DFT results

[r2SCAN] (011)-oriented AgCu2Pd2Y surface (Imm2, orthorhombic): surface formation energy = 1.4 J m⁻²
[r2SCAN] Pb2Ti4O9F2 (C2/m), (10-1) surface, ending in Pb over O: surface formation energy = 0.7 J m⁻²
[r2SCAN] (041)-oriented ZnCdHg2S4 surface (P2221, orthorhombic): surface formation energy = 0.4 J m⁻²
[r2SCAN] (20-21)-oriented ScPo surface (P63/mmc, hexagonal): surface formation energy = 0.6 J m⁻²
[r2SCAN] (01-1)-oriented NiCuF5 surface (P-1, triclinic), terminated by F over F and CuNiF: surface formation energy = 0.6 J m⁻²
[r2SCAN] ScCuAl4 (P4/mmm), (112) surface: surface formation energy = 1.4 J m⁻²
[r2SCAN] (101)-oriented Hg6Hf surface (P4/mmm, tetragonal): surface formation energy = 0.4 J m⁻²
[r2SCAN] (11-1)-oriented Nb2MnNiCa2Sr2O12 surface (Cc, monoclinic): surface formation energy = 1.4 J m⁻²
[HSE06] (100)-oriented Zn3Ni4Ge surface (I4/mmm, tetragonal), t_film = 9.6 Å (remark: doubtful: it includes the strain energy of another functional's geometry): surface formation energy = 1.4 J m⁻²
[r2SCAN] PdSn (Pnma), (110) surface, 9.9 Å film: surface formation energy = 1.2 J m⁻²
[r2SCAN+rVV10] (110)-oriented CaCl2 surface (P42/mnm, tetragonal), terminated by Cl over Ca2Cl2: surface formation energy = 0.4 J m⁻²
[r2SCAN+rVV10] (10-1)-oriented PdNbKTe3 surface (P21/m, monoclinic), terminated by PdTe over Te: surface formation energy = 0.5 J m⁻²
[r2SCAN] (100)-oriented MgSrAsF surface (P4/nmm, tetragonal), terminated by MgSrAsF over MgSrAsF: surface formation energy = 0.9 J m⁻²
[HSE06] (101)-oriented Sn4AuCo surface (P4/mmm, tetragonal), t_film = 3.7 Å (remark: doubtful: it includes the strain energy of another functional's geometry): surface formation energy = 0.6 J m⁻²
[r2SCAN] Ba3Sb2O (Pbam), (130) surface (remark: may be polar): surface formation energy = 0.6 J m⁻²
[OFR2] (110)-oriented AlV8 surface (I4/mmm, tetragonal), t_film = 18.9 Å (remark: doubtful: it includes the strain energy of another functional's geometry): surface formation energy = 2.9 J m⁻²